Simulation summary

Calculations on ScPbSe2 (P4/mmm) with revPBE (remark: doubtful: it includes the strain energy of another functional's geometry) yield an alloy formation enthalpy from the Fm-3m parent compounds ScSe and PbSe of 207.2 meV per atom.